Mn₄Rh₈Ga₃Ge (space group R-3m) by r2SCAN+SOC -> magnetic anisotropy constant 0.052 MJ/m³, magnetic anisotropy energy 0.018 meV per magnetic atom, spin magnetisation 0.95 T
NiAs-type MnAs by r2SCAN+SOC -> magnetic anisotropy constant -0.47 MJ/m³, magnetic anisotropy energy -0.10 meV per magnetic atom, spin magnetisation 1.23 T [experiment: magnetic anisotropy constant -0.575 MJ/m³ (single crystal, uniaxial K1, hard axis parallel to c, torque and magnetization measurements), saturation magnetisation 1.1 T (0 K, approximate)]
Sc3Hf3FeAs2 (space group P-62m) by r2SCAN+SOC -> magnetic anisotropy constant -0.42 MJ/m³, magnetic anisotropy energy -0.47 meV per magnetic atom, spin magnetisation 0.21 T
FePt3 (space group Cmmm) by r2SCAN+SOC -> magnetic anisotropy constant 1.54 MJ/m³, magnetic anisotropy energy 0.57 meV per magnetic atom, magnetic anisotropy field 4.6 T, magnetic hardness parameter 1.64, bound on the energy product 143 kJ/m³, spin magnetisation 0.85 T [experiment: FePt3 (chemically disordered, Fm-3m): magnetic anisotropy constant 0.006 MJ/m³ (film, uniaxial Ku, disordered by ion irradiation); FePt3 (disordered, Fm-3m): saturation moment per atom 1 μB (disordered by plastic deformation, 24.9 at.% Fe)]
Hf2Zr3Fe2 (space group C2/m) by r2SCAN+SOC -> magnetic anisotropy constant 0.74 MJ/m³, magnetic anisotropy energy 0.31 meV per magnetic atom
MoPt₆Al (space group P4/mmm) by r2SCAN+SOC -> magnetic anisotropy constant -0.71 MJ/m³, magnetic anisotropy energy -0.53 meV per magnetic atom, spin magnetisation 0.12 T
V₂Ir₃Pt₃ (space group Pm) by r2SCAN+SOC -> magnetic anisotropy constant 0.61 MJ/m³, magnetic anisotropy energy 0.22 meV per magnetic atom, spin magnetisation 0.06 T
LiAc₂RuO₆ (space group C2/m) by r2SCAN+SOC -> magnetic anisotropy constant 0.14 MJ/m³, magnetic anisotropy energy 0.11 meV per magnetic atom
Fe₂Ir₃ (space group R-3m) by r2SCAN+SOC -> magnetic anisotropy constant 12.7 MJ/m³, magnetic anisotropy energy 2.7 meV per magnetic atom
Zn3MnSe4 (space group P-43m) by r2SCAN+SOC -> magnetic anisotropy constant 0.026 MJ/m³, magnetic anisotropy energy 0.031 meV per magnetic atom
CsGeVI6 (space group C2) by r2SCAN+SOC -> magnetic anisotropy constant 0.82 MJ/m³, magnetic anisotropy energy 2.1 meV per magnetic atom, spin magnetisation 0.06 T
YMn₂Si₂ (space group I4/mmm) by r2SCAN+SOC -> magnetic anisotropy constant 1.41 MJ/m³, magnetic anisotropy energy 0.35 meV per magnetic atom